Calculated properties

When SrEu2(PO4)2 (space group R-3m) is calculated with r2SCAN, the energy above hull is 8 meV/atom, the cohesive energy is 5.86 eV/atom and the density is 5.83 g/cm³.
When CuCsS3 (space group C2/c, #15) is calculated with r2SCAN+rVV10, the hole mass (at 2° from [101]) is 0.69 m_e, the hole mass (at 9° from [10−1]) is 1.1 m_e and the hole mass (along b) is 4.9 m_e.
We ran r2SCAN on RuLu2LiO6 (space group P21/c, #14) (-1.6% uniaxial strain along [010]) and found that its lowest optical phonon at the zone centre (negative if imaginary) is 58.95 cm⁻¹.
We ran Boltzmann equation in r2SCAN+rVV10, with Mg's mass set to 112.4 on MgSb2 (space group I4122, #98) (temperature: 300, mass of: Mg, mass: 112.4) and found that its mean lattice thermal conductivity at 300 K by the Boltzmann equation in r2SCAN, with one element's mass changed is 2.11 W/(m K), its lattice thermal conductivity in its best direction at 300 K by the Boltzmann equation in r2SCAN, with one element's mass changed is 2.74 W/(m K), its lattice thermal conductivity in its worst direction at 300 K by the Boltzmann equation in r2SCAN, with one element's mass changed is 1.79 W/(m K), its ratio of the best direction's lattice thermal conductivity to the worst's at 300 K by the Boltzmann equation in r2SCAN, with one element's mass changed is 1.53, its mean lattice thermal conductivity with one isotope of each element at 300 K by the Boltzmann equation in r2SCAN, with one element's mass changed is 2.13 W/(m K) and its mean width of the phonons, as a share of their frequency, at 300 K by the Boltzmann equation in r2SCAN, with one element's mass changed is 1.63 %.
We ran r2SCAN on NbFrO3 (space group P-1, #2) and found that its electrons per atom (filled shells, Nb 4d) is 2.6, its band centre from the valence band top (filled shells, Nb 4d) is -3.04 eV, its electrons per atom (filled shells, O 2p) is 4.9 and its band centre from the valence band top (filled shells, O 2p) is -1.77 eV.
When SnMg23Ce6 (space group Fm-3m, #225) is calculated with r2SCAN, the colour CIELAB (L*) is 82, the colour CIELAB (a*) is -1, the colour CIELAB (b*) is 0.00 and the colour CIELAB (C*) is 1.
When Al2ScLaO6 (space group P4/mmm, #123) (+2.25% shear strain between [100] and [001]) is calculated with AM05 (remark: doubtful: the result may have an error that comes from the set-up or the analysis), the electron effective mass is 0.73 electron masses.
We ran r2SCAN on Al4IrCoY2 (space group Amm2, #38) and found that its plasma frequency is 3.59 eV, its rms Fermi velocity is 3.65 ×10⁵ m/s, its resistivity times mean free path is 15.0 ×10⁻¹⁶ Ω m², its lowest plasma frequency is 3.00 eV, its highest plasma frequency is 4.32 eV and its resistivity times mean free path along best axis is 10.9 ×10⁻¹⁶ Ω m².
We ran r2SCAN on Zn3Au2Y2 (space group C2/m, #12) and found that its shear modulus is 33.7 GPa, its Young's modulus is 90.5 GPa, its Poisson ratio is 0.34, its density is 9.32 g/cm³, its hydrostatic bulk modulus is 94.0 GPa and its universal anisotropy index is 0.66.
We ran HSE06 on F on N's site next to a vacancy of Ga in wurtzite GaN (space group P63mc) (remark: shallow levels aren't counted) and found that its highest stable charge is 2 e and its lowest stable charge is -1 e.
We ran r2SCAN on RhRu3La2Si4 (space group P-4m2, #115) and found that its resistivity rise at 300 K is 0.38 % per K, its resistivity at 77 K is 3.2 μΩ cm, its resistivity of 8nm wire along best of three axes at 300 K is 25 μΩ cm, its current weighted mean free path at 300 K is 8.3 nm, its Drude lifetime at 300 K is 14 fs and its electronic thermal conductivity by Wiedemann Franz at 300 K is 32 W/(m K).
We ran r2SCAN, from the Fermi surface on In4PbBi3 (space group I4/mcm) and found that its mean plasma frequency is 3.83 eV.
When Ir3MgSc4 (space group R-3m, #166) is calculated with r2SCAN, the interband ε2 (3 eV) is 10 and the interband ε2 (5 eV) is 13.
When a film of ZrRu(100) on CuAlTe2(001) is calculated with r2SCAN+rVV10, the shortest distance across is 2.48 Å.
We ran r2SCAN on Rh2TiGa (space group I4/mmm) and found that its interband ε2 (3 eV) is 27 and its interband ε2 (5 eV) is 11.
We ran r2SCAN on Hg3BeSeTe3 (space group Amm2, #38) (at 2 GPa) and found that its longest distance from Be to its first shell of neighbours is 2.529 Å and its change in volume is -3.882 %.
When BaBe2BO3F3 (space group P63, #173) is calculated with r2SCAN, the distance to the next valence band is 0.00 eV.
When PuSc2MnO8 (space group Cmmm, #65) is calculated with r2SCAN shifted to the HSE06 gap, the refractive index at long wavelengths is 2.47, the electronic permittivity is 6.08, the refractive index at 589 nm is 2.78, the birefringence at long wavelengths is 0.442, the birefringence at 589 nm is 0.679 and the onset of direct absorption at 1 per μm is 2.20 eV.
When Cs3Ti8O16 (space group Cm) is calculated with r2SCAN (remark: the magnetic order is undecided), the largest atomic moment is 0.37 μB and the magnetisation is 0.03 T.
When PtZrMg (space group Pnma, #62) is calculated with r2SCAN, the mean Bader charge (Mg) is 1.50 e, the mean Bader charge (Zr) is 1.54 e and the mean Bader charge (Pt) is -3.04 e.
When SrPt2Al (space group Pnma) is calculated with r2SCAN, the formation energy is -1.01 eV per atom.
When X1-erbium oxyorthosilicate is calculated with r2SCAN (remark: 4f levels left out), the gap slope with pressure is 28.0 meV/GPa, the calculated gap slope with log volume is -3.91 eV, the calculated least direct gap slope with log volume is -3.27 eV and the hydrostatic bulk modulus is 139 GPa.
When Co2Sr2P2N (space group C2/m, #12) is calculated with r2SCAN, the nearest neighbours (Co–N) is 1.80 Å, the nearest neighbours (Co–P) is 2.23 Å and the nearest neighbours (Sr–N) is 2.67 Å.
When KCuO (space group I4/mmm) is calculated with r2SCAN, the strongest infrared line is 606 cm-1, the strongest infrared line's intensity is 366 km/mol, the total infrared intensity is 555 km/mol and the highest polar longitudinal frequency is 639 cm-1.